Simulation summary

[r²SCAN] zircon-type cerium(IV) silicate: magnetic moment = 0.00 Bohr magnetons per atom
[r2SCAN+rVV10] Zn3BeTe4 (space group I-42m): m_e* (∥ ab) = 0.27 mₑ, effective mass of electrons along the crystallographic c axis = 0.28 mₑ
[r²SCAN] Ba4Bi3SiO12 (space group R-3), wavelength: 555, thickness: 200: minimum plasma frequency over polarization directions = 1.58 eV, principal plasma energy ratio ħω_p,mid/ħω_p,max = 1, spectral width of the transparent region above the lowest plasmon frequency = 0.37 eV, reflectance at 555 nm = 13 %, −ε′/ε″ (555 nm) = 0.00, color coordinate L* = 45
[HSE06+SOC] K2CdPb (space group Cmcm): intrinsic σ/τ along the a axis at room temperature = 0.0029 ×10¹⁸ per Ω m s, intrinsic σ/τ along the a axis at 600 K = 0.23 ×10¹⁸ per Ω m s, intrinsic σ/τ along the a axis at 900 K = 1.1 ×10¹⁸ per Ω m s, intrinsic b-axis conductivity per unit relaxation time (σ_b/τ) at room temperature = 0.0030 ×10¹⁸ per Ω m s, intrinsic b-axis conductivity per unit relaxation time (σ_b/τ) at T = 600 K = 0.21 ×10¹⁸ per Ω m s, intrinsic b-axis conductivity per unit relaxation time (σ_b/τ) at T = 900 K = 0.96 ×10¹⁸ per Ω m s
[r²SCAN] Au3ZnAl (space group Cmcm): reflectance (λ = 450 nm) = 69 %, reflectance (λ = 550 nm) = 74 %, reflectance (λ = 633 nm) = 78 %, reflectance (λ = 650 nm) = 79 %
[r²SCAN] RhCu5Al6 (space group Cmmm): spectral width of the indefinite-permittivity range = 0.00 eV, interband ε_2 averaged over 800–2500 nm = 40
[r2SCAN+rVV10 shifted to the HSE06 gap] CsNaPuCl6 (space group P-31c): ordinary-ray index of refraction at a wavelength of 589 nm = 1.66, refractive index n_c at 589 nm = 1.64
[r²SCAN] MnNi12In3 (space group P4/mmm): Fermi-level density of states = 0.63 per eV per atom